First-principles data

According to r²SCAN, Sr3La3Sn4 [Amm2] has a distance to the convex hull of 60 meV per atom, an atomisation energy per atom of 3.81 eV atom⁻¹, a density ρ of 5.46 g/cm³ and a heat of formation with spin-orbit effects included of -0.794 eV atom⁻¹.